First-principles data

We ran r2SCAN on Zr$_5$Ge$_2$Te$_2$ [Cmce, #64] and found that its electrons per atom (filled shells, Te 5s) is 1.6, its band centre from the Fermi level (filled shells, Te 5s) is -12.83 eV, its electrons per atom (filled shells, Te 5p) is 4.3 and its band centre from the Fermi level (filled shells, Te 5p) is -4.62 eV. We ran r2SCAN on EuInN [P4/nmm] and found that its electrons per atom (filled shells, Eu 5d) is 1.3, its band centre from the Fermi level (filled shells, Eu 5d) is -2.88 eV, its electrons per atom (filled shells, Eu 4f) is 6.7, its band centre from the Fermi level (filled shells, Eu 4f) is -0.34 eV, its electrons per atom (filled shells, In 5s) is 1.0 and its band centre from the Fermi level (filled shells, In 5s) is -5.76 eV. We ran r2SCAN on RhPdCuIn [F$\bar{4}$3m, #216] and found that its electrons per atom (filled shells, Rh 4d) is 8.6, its band centre from the Fermi level (filled shells, Rh 4d) is -1.95 eV, its electrons per atom (filled shells, Pd 4d) is 9.4, its band centre from the Fermi level (filled shells, Pd 4d) is -3.09 eV, its electrons per atom (filled shells, Cu 3d) is 9.7 and its band centre from the Fermi level (filled shells, Cu 3d) is -2.23 eV. We ran r2SCAN+rVV10 on BaAlSbSe$_4$ [P2$_1$/m, #11] and found that its electrons per atom (filled shells, Se 4p) is 4.8 and its band centre from the valence band top (filled shells, Se 4p) is -2.00 eV. When C$_3$H$_9$F$_6$N$_3$O$_2$V$_2$ [P222$_1$, #17] is calculated with r2SCAN+U+rVV10, the electrons per atom (filled shells, V 3d) is 2.9, the band centre from the valence band top (filled shells, V 3d) is -3.21 eV, the electrons per atom (filled shells, C 2p) is 2.7, the band centre from the valence band top (filled shells, C 2p) is -5.53 eV, the electrons per atom (filled shells, O 2p) is 4.6 and the band centre from the valence band top (filled shells, O 2p) is -3.01 eV. When Ni$_7$Pt$_4$Ge [Cm, #8] is calculated with r2SCAN, the electrons per atom (filled shells, Ge 4p) is 3.0 and the band centre from the Fermi level (filled shells, Ge 4p) is -5.24 eV. When ScPd$_{14}$In [P4/mmm, #123] is calculated with r2SCAN, the electrons per atom (filled shells, In 5p) is 2.0 and the band centre from the Fermi level (filled shells, In 5p) is -3.77 eV. We ran r2SCAN on Cs$_3$TcF$_7$ [P4/mbm, #127] and found that its electrons per atom (filled shells, Cs 5p) is 5.9, its band centre from the valence band top (filled shells, Cs 5p) is -6.41 eV, its electrons per atom (filled shells, Tc 4d) is 4.5, its band centre from the valence band top (filled shells, Tc 4d) is -3.18 eV, its electrons per atom (filled shells, F 2p) is 5.7 and its band centre from the valence band top (filled shells, F 2p) is -3.56 eV. When RuPSe [P2$_1$/c, #14] is calculated with r2SCAN, the electrons per atom (filled shells, Ru 4d) is 7.3, the band centre from the valence band top (filled shells, Ru 4d) is -2.75 eV, the electrons per atom (filled shells, P 3p) is 3.3, the band centre from the valence band top (filled shells, P 3p) is -3.79 eV, the electrons per atom (filled shells, Se 4p) is 4.1 and the band centre from the valence band top (filled shells, Se 4p) is -4.64 eV. When AgTiVO$_5$ [C2/c, #15] is calculated with r2SCAN, the electrons per atom (filled shells, O 2p) is 4.8 and the band centre from the valence band top (filled shells, O 2p) is -3.38 eV. We ran r2SCAN on Pr$_2$BiO$_2$ [I4/mmm, #139] and found that its electrons per atom (filled shells, O 2p) is 4.8 and its band centre from the Fermi level (filled shells, O 2p) is -4.21 eV. We ran r2SCAN+rVV10 on C$_6$H$_6$Cl$_2$HgN$_2$O [P$\bar{1}$, #2] and found that its electrons per atom (filled shells, Hg 5d) is 9.9, its band centre from the valence band top (filled shells, Hg 5d) is -5.08 eV, its electrons per atom (filled shells, C 2p) is 2.8, its band centre from the valence band top (filled shells, C 2p) is -4.83 eV, its electrons per atom (filled shells, O 2p) is 4.5 and its band centre from the valence band top (filled shells, O 2p) is -4.71 eV. When Ba$_2$MgIn [Fm$\bar{3}$m, #225] is calculated with r2SCAN, the electrons per atom (filled shells, Ba 5p) is 6.0, the band centre from the Fermi level (filled shells, Ba 5p) is -14.06 eV, the electrons per atom (filled shells, In 5s) is 1.7, the band centre from the Fermi level (filled shells, In 5s) is -4.90 eV, the electrons per atom (filled shells, In 5p) is 3.3 and the band centre from the Fermi level (filled shells, In 5p) is -0.80 eV. We ran r2SCAN+rVV10 on (H$_3$O)F [Pnma, #62] and found that its electrons per atom (filled shells, O 2p) is 5.0, its band centre from the valence band top (filled shells, O 2p) is -3.61 eV, its electrons per atom (filled shells, H 1s) is 0.4, its band centre from the valence band top (filled shells, H 1s) is -6.10 eV, its electrons per atom (filled shells, F 2p) is 5.6 and its band centre from the valence band top (filled shells, F 2p) is -0.90 eV. We ran r2SCAN on double perovskite Ba2MgWO6 [Fm-3m] and found that its electrons per atom (filled shells, Ba 5p) is 5.9, its band centre from the valence band top (filled shells, Ba 5p) is -10.23 eV, its electrons per atom (filled shells, W 5d) is 3.1, its band centre from the valence band top (filled shells, W 5d) is -3.89 eV, its electrons per atom (filled shells, O 2p) is 5.2 and its band centre from the valence band top (filled shells, O 2p) is -1.95 eV. When BaCeCuS$_4$ [P2$_1$/m, #11] is calculated with r2SCAN, the electrons per atom (filled shells, Ba 5p) is 6.0, the band centre from the Fermi level (filled shells, Ba 5p) is -12.86 eV, the electrons per atom (filled shells, Ce 5d) is 2.1, the electrons per atom (filled shells, Ce 4f) is 1.1, the band centre from the Fermi level (filled shells, Ce 4f) is -1.32 eV and the electrons per atom (filled shells, Cu 3d) is 9.6. We ran r2SCAN on Rb$_4$Hg$_2$O [C2/m, #12] and found that its electrons per atom (filled shells, Rb 4p) is 6.0, its band centre from the Fermi level (filled shells, Rb 4p) is -12.74 eV, its electrons per atom (filled shells, Hg 5d) is 10, its band centre from the Fermi level (filled shells, Hg 5d) is -7.56 eV, its electrons per atom (filled shells, O 2p) is 5.4 and its band centre from the Fermi level (filled shells, O 2p) is -1.61 eV. When Mg$_2$Ag$_2$Al [C2/c, #15] is calculated with r2SCAN, the electrons per atom (filled shells, Ag 4d) is 9.8, the band centre from the Fermi level (filled shells, Ag 4d) is -5.52 eV, the electrons per atom (filled shells, Al 3p) is 3.3 and the band centre from the Fermi level (filled shells, Al 3p) is -2.83 eV. We ran r2SCAN on Gd3Ni6Si2 [Im-3m] and found that its electrons per atom (filled shells, Gd 5d) is 2.4, its band centre from the Fermi level (filled shells, Gd 5d) is -2.58 eV, its electrons per atom (filled shells, Gd 4f) is 7.1, its band centre from the Fermi level (filled shells, Gd 4f) is -4.79 eV, its electrons per atom (filled shells, Ni 3d) is 8.9 and its band centre from the Fermi level (filled shells, Ni 3d) is -2.10 eV. We ran r2SCAN on Na$_2$LaBiO$_4$ [P2/m, #10] and found that its electrons per atom (filled shells, La 5d) is 1.2, its band centre from the valence band top (filled shells, La 5d) is -2.86 eV, its electrons per atom (filled shells, La 4f) is 0.3, its band centre from the valence band top (filled shells, La 4f) is -1.82 eV, its electrons per atom (filled shells, Bi 6s) is 1.8 and its band centre from the valence band top (filled shells, Bi 6s) is -8.63 eV. We ran r2SCAN+U on Fe3Cr2V(PO4)6 [P1] and found that its electrons per atom (filled shells, P 3p) is 1.0, its band centre from the valence band top (filled shells, P 3p) is -6.85 eV, its electrons per atom (filled shells, O 2p) is 5.1 and its band centre from the valence band top (filled shells, O 2p) is -4.63 eV. When Ca$_8$As$_5$At [I$\bar{4}$, #82] is calculated with r2SCAN+rVV10, the electrons per atom (filled shells, As 4s) is 1.8, the band centre from the valence band top (filled shells, As 4s) is -9.50 eV, the electrons per atom (filled shells, As 4p) is 5.0, the band centre from the valence band top (filled shells, As 4p) is -1.38 eV, the electrons per atom (filled shells, At 6p) is 5.6 and the band centre from the valence band top (filled shells, At 6p) is -4.57 eV. We ran r2SCAN on LaBi2O4Cl [P4/mmm] and found that its electrons per atom (filled shells, La 5d) is 1.1, its band centre from the valence band top (filled shells, La 5d) is -2.46 eV, its electrons per atom (filled shells, La 4f) is 0.2, its band centre from the valence band top (filled shells, La 4f) is -1.22 eV, its electrons per atom (filled shells, Bi 6s) is 1.7 and its band centre from the valence band top (filled shells, Bi 6s) is -8.13 eV. When Rh$_2$InTe [P2$_1$/c, #14] is calculated with r2SCAN, the electrons per atom (filled shells, Rh 4d) is 8.4, the band centre from the Fermi level (filled shells, Rh 4d) is -2.46 eV, the electrons per atom (filled shells, In 5s) is 1.2, the band centre from the Fermi level (filled shells, In 5s) is -5.69 eV, the electrons per atom (filled shells, In 5p) is 1.9 and the band centre from the Fermi level (filled shells, In 5p) is -3.15 eV.